{"formula": "amorphous Sn–As–Se (13 at.% Sn, 32 at.% As and 55 at.% Se)", "xc": "r²SCAN+rVV10", "remark": "a learned potential made the glass", "density [g/cm³]": 4.824, "Young's modulus [GPa]": 20.013, "mean coordination": 2.637, "mean bond length [Å]": 2.542, "formation energy [eV/atom]": -0.123}